Calculated properties

β-tin (Sn) (space group No. 141) by r2SCAN meta-GGA => specific heat at 300 K 0.219 J/(g K), electrons part of heat capacity 0.3 J/(mol K)
Cr2CoIr9 (space group P4/mmm) by r2SCAN meta-GGA => energy above hull 27 meV/atom, cohesive energy 6.46 eV/atom, states at Fermi level 0.87 per eV per atom, unenhanced Sommerfeld coefficient 24.7 mJ/(mol K²), density 19.1 g/cm³, formation energy with spin-orbit coupling -0.152 eV/atom
Ti2IrPt (space group P4/mmm) by r2SCAN meta-GGA => energy above hull 34 meV/atom, cohesive energy 6.49 eV/atom, states at Fermi level 0.67 per eV per atom, unenhanced Sommerfeld coefficient 6.36 mJ/(mol K²), density 13.27 g/cm³, formation energy with spin-orbit coupling -0.939 eV/atom
rhombohedral W5Nb2 (0001) surface (space group No. 166), slab thickness = 6.4 Å by PBEsol+DMFT => electronic heat capacity coefficient γ 18.137 mJ/(mol K²)